Calculated properties

Al4NbGa3 (I4/mmm) by PBEsol+DMFT → γ 6.864 mJ/(mol K²)
a-SiB0.314C1.314N0.229 (ρ = 2.866 g/cm³) by r²SCAN+rVV10 (remark: a learned potential made the glass) → vibrational contribution to the entropy at room temperature 1.088 k_B per atom, zero-point vibrational energy (ZPVE) 114 meV per atom
Ag3Gd2CsSe5 (Cmcm) by r²SCAN+rVV10 → CV at 50 K 139 J/(mol K), CV at 100 K 220 J/(mol K), CV at 200 K 258 J/(mol K), CV at 298 K 267 J/(mol K), CV at 600 K 273 J/(mol K), CV at 1000 K 274 J/(mol K)
NiAgBa2Sb2 (P-6m2) by PBEsol+DMFT → γ 41.286 mJ/(mol K²)